Calculated properties

crystal  space group  functional  result
Al2Y4O  I4/mmm, no. 139  phonons alone in r²SCAN, at 300 K  mean free path of electrons at 300 K in r2SCAN, with any correction for spin-orbit coupling 6.5 nm; phonon-limited resistivity at 300 K in r2SCAN, with any correction for spin-orbit coupling 112.04 μΩ cm
Al2PtRu  P4/mmm, no. 123  the Boltzmann equation for a metal (on r²SCAN's electron-phonon coupling, with PBEsol's spin-orbit correction)  mean free path of electrons at 300 K in r2SCAN, with any correction for spin-orbit coupling 27.5 nm; phonon-limited resistivity at 300 K in r2SCAN, with any correction for spin-orbit coupling 8.79 μΩ cm; resistivity at 300 K of a square wire 8 nm wide in r2SCAN, with any correction for spin-orbit coupling 29.4 μΩ cm; Drude lifetime of the electrons at 300 K 22.3 fs; ratio of the highest to the lowest resistivity by direction in r2SCAN, with any correction for spin-orbit coupling 1.25; phonon-limited resistivity at 300 K along the best direction in r2SCAN, with any correction for spin-orbit coupling 7.63 μΩ cm
Ni2Si3  P63/mmc  phonons alone in r²SCAN, at 300 K  mean free path of electrons at 300 K in r2SCAN, with any correction for spin-orbit coupling 11.2 nm; phonon-limited resistivity at 300 K in r2SCAN, with any correction for spin-orbit coupling 9.93 μΩ cm
ZnHf3N  Cmcm, no. 63  the Boltzmann equation for a metal (on r²SCAN's electron-phonon coupling, with PBEsol's spin-orbit correction)  mean free path of electrons at 300 K in r2SCAN, with any correction for spin-orbit coupling 3.4 nm; phonon-limited resistivity at 300 K in r2SCAN, with any correction for spin-orbit coupling 44.28 μΩ cm; resistivity at 300 K of a square wire 8 nm wide in r2SCAN, with any correction for spin-orbit coupling 29.5 μΩ cm; Drude lifetime of the electrons at 300 K in r2SCAN, with any correction for spin-orbit coupling 7.5 fs; ratio of the highest to the lowest resistivity by direction 3.56; phonon-limited resistivity at 300 K along the best direction 24.07 μΩ cm